ilmenite-type MnZnO₃ was studied in r2SCAN+rVV10, where its conventional cell volume (hexagonal axes) equals 289.0 Å³, its number of formula units Z equals 6 and its volume per atom equals 9.633 Å³. Within r2SCAN+rVV10, tetragonal Cd₃Mg₂TeSe₄ (space group I4̄m2) is found to have a conventional cell volume (20 atoms) of 576.4 Å³.